Calculated properties

formula; symmetry; theory; remark; result
hexagonal WSi2; -; r2SCAN meta-GGA; -; unit cell volume (Z = 3) 120.1 Å³
alpha-HgI2; -; r2SCAN+D4; -; cell volume V (Z = 2) 248.0 Å³
La2Al3I12Br3; R3, rhombohedral; r2SCAN meta-GGA; -; conventional cell volume (hexagonal axes, 60 atoms) 3986 Å³
PdPtGe2S6; Cm, monoclinic; r2SCAN+rVV10; -; conventional cell volume (20 atoms) 428.8 Å³
M-YNbO4; -; DFT (PBEsol); -; "unit cell volume 292.5 Å³; number of formula units Z 4"
sinoite (Si2N2O); -; DFT (PBEsol); -; "unit cell volume 240.0 Å³; number of formula units Z 4"
Ta3Ni2Ga; P-3m1, trigonal; r2SCAN meta-GGA; -; volume of the conventional unit cell (6 atoms) 89.04 Å³
Ca4BiS2Cl; I4/mmm, tetragonal; PET-OMAD-S (machine-learned potential); -; "conventional cell volume (Z = 2) 410.4 Å³; volume per atom 25.65 Å³"
Sc2NiTl; P4/mmm, tetragonal; r2SCAN meta-GGA; -; "unit cell volume 76.86 Å³; number of formula units Z 1; volume per atom 19.22 Å³"
Y2ZnSi; Amm2; HSE06 hybrid DFT; -; "conventional cell volume 184.5 Å³; number of formula units Z 2"
Cd4Hg2SeTe5; Cm, monoclinic; r2SCAN meta-GGA; -; volume of the conventional unit cell (Z = 2) 823.2 Å³
Mg2Y3Sn; P-3m1, trigonal; WC; -; "conventional cell volume 154.3 Å³; number of atoms in the cell 6"
Ti3PdPt2In3; P-6, hexagonal; MACE-MPA-0 (machine-learned potential); -; "unit-cell volume (Z = 1) 161.8 Å³; volume per atom 17.97 Å³"
tetragonal TlS; I4/mcm; optB88-vdW; -; "unit cell volume (16 atoms) 429.0 Å³; volume per atom 26.81 Å³"
SbTe4; P4/mcc, tetragonal; DFT (PBE); -; unit-cell volume (10 atoms) 338.5 Å³
CaC2-type BaO2; -; DFT (PBEsol); -; cell volume (Z = 2) 96.14 Å³
Mg4Cu3AuSn4; P-43m; PET-MAD-S 1.6 (machine-learned potential); -; "unit-cell volume 244.3 Å³; number of atoms in the cell 12"
Bi2S2Se; Immm; HSE06 hybrid DFT; -; "cell volume 299.8 Å³; number of atoms in the cell 10; volume per atom 29.98 Å³"
LuHfO3F; P21; HSE06 hybrid DFT; -; volume of the conventional unit cell (Z = 2) 147.5 Å³
Ca2CdZnS4; Pmm2, orthorhombic; r2SCAN meta-GGA; -; "conventional cell volume 211.9 Å³; number of formula units Z 1; volume per atom 26.48 Å³"
WZrTe4; P-6m2; rev-vdW-DF2; -; "cell volume V (Z = 1) 165.7 Å³; volume per atom 27.61 Å³"
PtBr2; P2_1/c, monoclinic; r2SCAN meta-GGA; -; "unit cell volume (12 atoms) 346.6 Å³; volume per atom 28.88 Å³"
BAsO3; R3, rhombohedral; r2SCAN meta-GGA; -; "volume of the conventional unit cell (hexagonal axes) 872.1 Å³; number of formula units Z 9; volume per atom 19.38 Å³"
LiInSnSe4; I-4; r2SCAN+rVV10; -; "cell volume V 382.5 Å³; number of atoms in the cell 14; volume per atom 27.32 Å³"
Ag2Bi2SeS3; Imm2, orthorhombic; r2SCAN+rVV10; -; "cell volume V 363.5 Å³; number of formula units Z 2"
Ge2Sn5C; Amm2, orthorhombic; PET-MAD-S 1.6 (machine-learned potential); -; "unit cell volume 432.2 Å³; number of atoms in the cell 16; volume per atom 27.01 Å³"
C10H18O6; P21/c; r2SCAN+rVV10; -; unit cell volume (68 atoms) 494.4 Å³
Os5Ir; Amm2; PET-OMat-S (machine-learned potential); -; "volume of the conventional unit cell 172.5 Å³; number of formula units Z 2"
Cs2Cd3Pb; P6_3/mmc, hexagonal; r2SCAN meta-GGA; -; "volume of the conventional unit cell (Z = 2) 429.1 Å³; volume per atom 35.76 Å³"
Zn2MoO4(SeO3); P2_1, monoclinic; BLYP; it relaxed far from the starting structure; unit cell volume (22 atoms) 400.8 Å³
YScPt2; Fm-3m; PET-OMat-S (machine-learned potential); -; "unit-cell volume 316.5 Å³; number of atoms in the cell 16"
ordered Mg0.5Zn0.5O; R3m, rhombohedral; DFT (PBEsol); -; "cell volume V (hexagonal axes) 141.8 Å³; number of atoms in the cell 12"